Calculated properties

Compound, Symmetry, Functional, Calculated band gap [eV]
Cd2Pb2SnS5, Cm, LC-ωPBE, 5.3